spinel LiCrGeO4 [Imma, #74], temperature: 300, mass of: Li, mass: 65.0 / Boltzmann equation in r2SCAN, with Li's mass set to 65 (remark: without scattering by spins) / mean lattice thermal conductivity at 300 K by the Boltzmann equation in r2SCAN, with one element's mass changed: 17.53 W/(m K) / lattice thermal conductivity in its best direction at 300 K by the Boltzmann equation in r2SCAN, with one element's mass changed: 18.65 W/(m K) / lattice thermal conductivity in its worst direction at 300 K by the Boltzmann equation in r2SCAN, with one element's mass changed: 16.38 W/(m K) / ratio of the best direction's lattice thermal conductivity to the worst's at 300 K by the Boltzmann equation in r2SCAN, with one element's mass changed: 1.14 / mean lattice thermal conductivity with one isotope of each element at 300 K by the Boltzmann equation in r2SCAN, with one element's mass changed: 18.55 W/(m K) / lattice thermal conductivity along a at 300 K by the Boltzmann equation in r2SCAN, with one element's mass changed: 18.65 W/(m K)
Sr6CdZr(BO3)6 [R-3, #148], temperature: 300, mass of: Cd, mass: 28.0 / Boltzmann equation in r2SCAN, with Cd's mass set to 28 / mean lattice thermal conductivity at 300 K by the Boltzmann equation in r2SCAN, with one element's mass changed: 1.42 W/(m K) / lattice thermal conductivity in its best direction at 300 K by the Boltzmann equation in r2SCAN, with one element's mass changed: 1.69 W/(m K) / lattice thermal conductivity in its worst direction at 300 K by the Boltzmann equation in r2SCAN, with one element's mass changed: 1.29 W/(m K) / ratio of the best direction's lattice thermal conductivity to the worst's at 300 K by the Boltzmann equation in r2SCAN, with one element's mass changed: 1.31 / mean lattice thermal conductivity with one isotope of each element at 300 K by the Boltzmann equation in r2SCAN, with one element's mass changed: 1.43 W/(m K) / mean width of the phonons, as a share of their frequency, at 300 K by the Boltzmann equation in r2SCAN, with one element's mass changed: 3.86 %